Compound & Symmetry & Theory & M_tot [μB per formula unit] \\
\hline
Nb2CP & P63/mmc & PBE & 0.00 \\
HfPt6Sn & P4/mmm & r2SCAN & 0.00 \\